Computed values

Crystal; Space group; Theory; Result
As1 Ca1 F1 Mg1 O4; C2/c; r²SCAN; "field gradient Vzz (F) -3.59 ×10²¹ V/m²; field gradient's asymmetry (F) 0.60"
F5 Li2 Rb3; I4/mmm; r²SCAN; "field gradient Vzz (Li) 0.039 ×10²¹ V/m²; field gradient's asymmetry (Li) 0.00; quadrupole coupling size (Li) 0.038 MHz; highest NQR line (Li) 0.019 MHz"
As1 Ba2 Pt6 Sn1; C2/m; r²SCAN; "field gradient Vzz (As) -3.67 ×10²¹ V/m²; field gradient's asymmetry (As) 0.58; quadrupole coupling size (As) 27.6 MHz; highest NQR line (As) 14.5 MHz"
Sc2CuZn2; C2/m; r²SCAN; "field gradient Vzz (Cu) 3.10 ×10²¹ V/m²; field gradient's asymmetry (Cu) 0.90; quadrupole coupling size (Cu) 16.5 MHz; highest NQR line (Cu) 9.31 MHz"
Ba2 Pd1 Rh1 Sr6; Fm-3m; r²SCAN; field gradient Vzz (Pd) 0.00 ×10²¹ V/m²
Ba1 Ru4 Sn6; I-42m; r²SCAN; "field gradient Vzz (Ba) 13.3 ×10²¹ V/m²; field gradient's asymmetry (Ba) 0.00; quadrupole coupling size (Ba) 75.9 MHz; highest NQR line (Ba) 38.0 MHz; field gradient Vzz (Ru) 4.69 ×10²¹ V/m²; field gradient's asymmetry (Ru) 0.58"
Mn3 Nb2 Ni1; P6₃/mmc; r²SCAN; "field gradient Vzz (Nb) -1.27 ×10²¹ V/m²; field gradient's asymmetry (Nb) 0.04; quadrupole coupling size (Nb) 9.83 MHz; highest NQR line (Nb) 1.64 MHz; field gradient Vzz (Mn) -1.07 ×10²¹ V/m²; field gradient's asymmetry (Mn) 0.86"
Y3VPt12; P4/mmm; r²SCAN; "field gradient Vzz (V) -3.23 ×10²¹ V/m²; field gradient's asymmetry (V) 0.00; quadrupole coupling size (V) 4.06 MHz; highest NQR line (V) 0.871 MHz"